Calculated properties

Compound	Symmetry	Theory	Result
tetragonal Pb3AsClBr2	No. 123	DFT (LDA)	volume of the unit cell 216.6 Å³; number of formula units Z 1; volume per atom 30.95 Å³
MgNbPt2	P4/mmm	r2SCAN-L	unit cell volume (Z = 1) 64.08 Å³
monoclinic SrSe2F10	No. 15	r2SCAN+rVV10	cell volume (Z = 4) 676.0 Å³
Be2SiC2	P63cm	DFT-r2SCAN	conventional cell volume 250.8 Å³; number of formula units Z 6